Computed values

Q: What does r2SCAN+rVV10 give for trigonal ZrSnSe4 (zirconium tin selenide) (P-3m1)?
A: The unit cell volume (Z = 1) is 155.9 Å³ and the volume per atom is 25.98 Å³.

Task: estimate the PET-OMat-S (machine-learned potential) result for hexagonal WRuSi (tungsten ruthenium silicide) (P-62m).
Answer: unit cell volume (Z = 3) 127.4 Å³ and volume per atom 14.15 Å³

Task: estimate the r2SCAN+U result for cubic potassium hexafluoromanganate(IV).
Answer: conventional cell volume 536.0 Å³, number of atoms in the cell 36 and volume per atom 14.89 Å³

Q: What does SevenNet-l3i5 (machine-learned potential) give for HfTiNbVO8 (Cm)?
A: The volume of the conventional unit cell (Z = 2) is 311.4 Å³ and the volume per atom is 12.98 Å³.

Task: estimate the DFT (LDA) result for NiAs-type nickel(II) sulfide.
Answer: unit cell volume 49.32 Å³ and number of atoms in the cell 4

Task: estimate the r2SCAN+D4 result for Te3I2 (C2/m).
Answer: unit cell volume (10 atoms) 380.5 Å³

Task: estimate the r2SCAN+rVV10 result for Y8ZrN6 (R-3).
Answer: unit cell volume (hexagonal axes) 798.8 Å³ and number of formula units Z 3

Task: estimate the SevenNet-0+D3(BJ) (machine-learned potential) result for monoclinic N1 O1 Ta1 (C2/m).
Answer: cell volume (Z = 8) 326.3 Å³

Task: estimate the DFT-r2SCAN result for Heusler Ru2MnGa (Fm-3m).
Answer: unit cell volume (Z = 4) 211.7 Å³

Task: estimate the DFT-r2SCAN result for monoclinic Ge2 Mn1 Na2 S6 (Cc).
Answer: unit cell volume (Z = 4) 1044 Å³

Task: estimate the DFT-r2SCAN result for trigonal Fe-In compound Fe2In3 (P-3m1).
Answer: volume of the conventional unit cell (Z = 1) 96.25 Å³ and volume per atom 19.25 Å³

Task: estimate the DFT-r2SCAN result for BeGeAs2 (I-42d).
Answer: unit-cell volume 316.3 Å³, number of atoms in the cell 16 and volume per atom 19.77 Å³

Task: estimate the DFT-HSE06 result for AlLa2Y (I-4m2).
Answer: conventional cell volume 241.2 Å³ and number of atoms in the cell 8

Task: estimate the DFT-HSE06 result for rhombohedral magnesium orthotellurate (R-3).
Answer: unit cell volume (hexagonal axes, Z = 6) 659.4 Å³

Task: estimate the MACE-MPA-0 (machine-learned potential) result for Ti4PbGe (P-6m2).
Answer: unit cell volume 104.3 Å³ and number of atoms in the cell 6

Q: What does PET-OMAD-S (machine-learned potential) give for ZnCd4Se5 (I-4)?
A: The conventional cell volume is 537.3 Å³ and the number of formula units Z is 2.

Task: estimate the RPBE result for rhombohedral ordered HgS0.5Te0.5 (R3m).
Answer: conventional cell volume (hexagonal axes, 12 atoms) 394.8 Å³

Task: estimate the DFT-PBEsol result for MnFe2PdNi2 (P4/mmm).
Answer: volume of the conventional unit cell (Z = 1) 71.40 Å³

Q: What does HISS give for monoclinic Mg-Co-Zn-Cu compound Mg2CoZnCu2 (C2/m)?
A: The cell volume V (12 atoms) is 171.2 Å³ and the volume per atom is 14.27 Å³.

Task: estimate the DFT-r2SCAN result for cubic silver antimonate (Fd-3m).
Answer: conventional cell volume (80 atoms) 1088 Å³

Q: What does DFT-PBEsol give for cubic As3 Ga4 P1 (P-43m)?
A: The unit cell volume is 176.0 Å³ and the number of formula units Z is 1.

Task: estimate the PET-OMat-S (machine-learned potential) result for tetragonal lanthanum aluminum germanide (I4_1md).
Answer: volume of the conventional unit cell (12 atoms) 284.0 Å³

Task: estimate the DFT-PBEsol result for rhombohedral Ca-Pt-Al compound CaPtAl2 (R3m).
Answer: unit-cell volume (hexagonal axes) 251.7 Å³ and number of formula units Z 3

Q: What does DFT-PBEsol give for tetragonal Ag2 Co1 Si1 Te4 (I-42m)?
A: The conventional cell volume is 439.2 Å³, the number of atoms in the cell is 16 and the volume per atom is 27.45 Å³.